First-principles data

At the r2SCAN level, Ba2Pt3AuSi4 [P-4m2] shows an E_hull of 142 meV per atom, a cohesive energy of 5.09 eV per atom, a density of states at the Fermi level of 0.47 per eV per atom, a bare Sommerfeld coefficient of 11.1 mJ/(mol K²), a ρ of 9.71 g/cm^3 and a formation energy with SOC of -0.762 eV per atom. Experiment gives UCoAl (P-62m) a Sommerfeld coefficient of 68.1 mJ/(mol K²) (ZrNiAl type, low-temperature C/T, lowest T or extrapolated to 0 K). At the r2SCAN level, UCoAl [P-62m] shows an E_hull of 69 meV per atom, a cohesive energy of 4.88 eV per atom, a density of states at the Fermi level of 0.80 per eV per atom, a bare Sommerfeld coefficient of 5.67 mJ/(mol K²), a ρ of 10.68 g/cm^3 and a formation energy with SOC of -0.336 eV per atom.